According to r2SCAN, MgPd6Ag5 (Cmmm, No. 65) has an unscreened free-carrier plasma energy ħω_p of 6.06 eV, a lowest of the three principal unscreened plasma energies of 5.74 eV, a quasi-static Q_LSPR (−ε1/ε2) at 633 nm of 0.33, a solar-weighted absorptance of an optically thick sample of 35 %, a VLT (10 nm film) of 32 % and a hyperbolic window width of 0.00 eV.
At the PBEsol level, In3PAsSb (Pm, No. 6) (-3.6% uniaxial strain along [100]) shows a cell volume per atom of 28.8 Å³/atom.
At the r2SCAN level, Cu2C3S3 (P-1, No. 2) shows a Cu root mean square displacement (1D RMSD) at 0 K of 0.055 Å, a C root mean square displacement (1D RMSD) at 0 K of 0.054 Å and a S root mean square displacement (1D RMSD) at 0 K of 0.052 Å.
At the HSE06 + spin-orbit coupling level, electrons as charge carriers in FeB-type titanium monosilicide shows a Seebeck coefficient α for a doping density of 1e+18/cm³ at 300 K of -12 μV/K, a Seebeck coefficient α for a doping density of 1e+19/cm³ at 300 K of -12 μV/K, a Seebeck coefficient α for a doping density of 1e+20/cm³ at 300 K of -13 μV/K and a Seebeck coefficient α for a doping density of 1e+21/cm³ at 300 K of -21 μV/K.
At the HSE06 + spin-orbit coupling level, MgHfN2 (I41/amd, No. 141) shows a Seebeck coefficient S of the undoped material at 900 K of -435 μV/K.
According to r2SCAN, Ti3Co5 (Cmmm, No. 65) has a C11 of 254 GPa, a C12 of 135 GPa, a C13 of 124 GPa, a C22 of 275 GPa, a C23 of 103 GPa and a C33 of 296 GPa.
According to r²SCAN+U, the (100) Sr2Co(PO4)2 surface (P21/c, No. 14) (terminated by a half layer of Sr2O2 over PO) has a γ_surf of 0.83 J/m².
At the PBEsol level, HfTiVTa2C5 (Pm, No. 6) (+0.8% biaxial strain in the (001) plane) shows a calculated energy gap of 0.00 eV.